With r2SCAN+U+rVV10, we obtain for NiFeCl5 [C2/c] an effective mass of electrons of 3.80 m₀.
With r2SCAN meta-GGA, we obtain for SrCd2As2O8 [R-3] an effective mass of electrons of 0.30 m₀.
With r2SCAN+rVV10, we obtain for C2H2CdIN3S [Pbcn] an effective mass of electrons of 4.50 m₀.
Calculations on InAl2As2P [Pm] with rSCAN (remark: doubtful) yield an effective mass of electrons of 0.33 m₀.
Calculations on Li5NCl2 [Immm] with r2SCAN meta-GGA yield an effective mass of electrons of 0.46 m₀.
Calculations on Pb3As2O8 [C2/m] with r2SCAN+rVV10 yield an effective mass of electrons of 0.84 m₀.
With r2SCAN meta-GGA, we obtain for H4MgCdO4 [P1] an effective mass of electrons of 0.38 m₀.
With r2SCAN+rVV10, we obtain for KInZrCl6 [P-31c] an effective mass of electrons of 1.90 m₀.
Calculations on K2LiHoCl6 [P21/c] with r2SCAN+rVV10 yield an effective mass of electrons of 6.50 m₀.
Calculations on C30H20 [P-1] (2 GPa) with DFT-LDA (remark: doubtful) yield an effective mass of electrons of 2.56 m₀.
With r2SCAN+rVV10, we obtain for YIn2PuSe4 [P2/m] an effective mass of electrons of 20.00 m₀.
With r2SCAN meta-GGA, we obtain for K2NiIO6 [C2/m] an effective mass of electrons of 6.30 m₀.